| Compound | Symmetry | Theory | Result |
|---|---|---|---|
| V$_2$Cr$_2$AlC$_3$ | P6$_3$/mmc | r²SCAN | unit cell volume (16 atoms) 164.0 Å³; volume per atom 10.25 Å³ |
| Hg$_3$S$_2$Se | R3 | Stillinger-Weber (force field) | volume of the unit cell (hexagonal axes) 938.9 Å³; number of formula units Z 6; volume per atom 26.08 Å³ |
| CuGa$_2$AsS$_2$ | I$\bar{4}$m2 | r²SCAN | unit cell volume 239.6 Å³; number of formula units Z 2 |
| Sr2PdI | P2_1/m | GGA-PBEsol | volume of the conventional unit cell 258.0 Å³; number of atoms in the cell 8 |
| BiSbTe2O7 | C2/m | MACE-MPA-0 (machine-learned potential) | volume of the unit cell 768.4 Å³; number of atoms in the cell 44 |
| NiCr2Se2S2 | C2/m | r²SCAN | cell volume 248.5 Å³; number of atoms in the cell 14 |
| ilmenite NaBiO$_3$ | R$\bar{3}$ | HSE | unit-cell volume (hexagonal axes, 30 atoms) 431.1 Å³ |
| PtGe$_4$S$_2$Se$_3$ | R3m | PET-OMAD-S (machine-learned potential) | unit cell volume (hexagonal axes, Z = 3) 583.3 Å³ |
| MoP | P6$_3$/mmc | GGA-PBEsol | unit cell volume 56.52 Å³; number of formula units Z 2 |
| MoIr$_3$ | P6$_3$/mmc | PET-OMAD-S (machine-learned potential) | volume of the unit cell 113.7 Å³; number of formula units Z 2; volume per atom 14.21 Å³ |
| B1 PbSe | - | r²SCAN | unit-cell volume 235.9 Å³; number of atoms in the cell 8 |
| V$_5$Ni | P6$_3$/mmc | r²SCAN | volume of the conventional unit cell (Z = 2) 157.0 Å³ |
| Ba$_4$AuGa | P4/mmm | MACE-MPA-0 (machine-learned potential) | unit cell volume (Z = 1) 259.6 Å³ |
| MnMoCN | P$\bar{6}$m2 | GGA-PBEsol | unit cell volume 73.07 Å³; number of formula units Z 2 |
| Zr2PdCu3Al2 | P3m1 | HISS | conventional cell volume 126.5 Å³; number of formula units Z 1 |
| Rh$_3$Ga$_{16}$ | Ccce | r²SCAN | unit cell volume (76 atoms) 1268 Å³ |